Calculated properties

Calculations on rhombohedral ordered Mg0.2Zn0.8Se0.4Te0.6 (space group R3m) (uniaxial strain ε = +1% along [11-20]) with r²SCAN yield a lattice parameter along the a axis of 4.234 angstrom, a cell length c of 52.19 angstrom, a ρ_calc of 5.046 g/cc, a mean NN distance of 2.558 angstrom, a shortest bond length from Se to its first coordination sphere of 2.453 angstrom and a longest Se bond length in the first coordination shell of 2.557 angstrom.
With r²SCAN+U, we obtain for hexagonal Ba3Mn2TiO9 (space group P63/mmc) a C11 of 279 GPa, a C12 of 88.7 GPa, a C13 of 73.4 GPa, a C33 of 318 GPa and a C44 of 80.7 GPa.